{"compound": "SnPO₄", "space_group": "C2/m", "method": "HSE06", "calculated band gap Eg [eV]": 4.56}
{"compound": "barium hafnium oxide (Ba₂Hf₇O₁₆)", "space_group": "R-3", "method": "HSE06", "calculated band gap Eg [eV]": 5.71}